tetragonal digallium pentatelluride in I4/m, no. 87 / PBE / cell volume V 469.1 Å³ / number of formula units Z 2 / volume per atom 33.51 Å³
tetragonal KB₅C in P4mm, no. 99 / r2SCAN / cell volume V (7 atoms) 70.00 Å³
trigonal dititanium carbide in P3̄m1, no. 164 / PET-MAD-S 1.6 (machine-learned potential) / cell volume V (3 atoms) 39.69 Å³ / volume per atom 13.23 Å³
rhombohedral Na₄Zr₃S₈ in R3̄m, no. 166 / r2SCAN / cell volume V (hexagonal axes) 1060 Å³ / number of formula units Z 3
cubic copper(I) phosphide in Pm3̄m, no. 221 / HISS / cell volume V (Z = 1) 84.93 Å³
RbTh2Se6 in Immm / r²SCAN+rVV10 / cell volume V (Z = 2) 529.4 Å³
rhombohedral CdGa₄P₄Te in R3m, no. 160 / r2SCAN / cell volume V (hexagonal axes, 30 atoms) 677.9 Å³
tetragonal ScHfP₂ in P4/mmm, no. 123 / BEEF-vdW / cell volume V (4 atoms) 72.77 Å³